Simulation summary

rorisite (CaFCl) (P4/nmm), +2.4% biaxial strain in the (001) plane; PBEsol; lowest optical-branch frequency at the BZ center (negative for an imaginary mode) 121.4 cm^-1
WMo2S6, sheet, +1.5% biaxial strain in its plane; PBEsol; computed Eg^dir 1.466 eV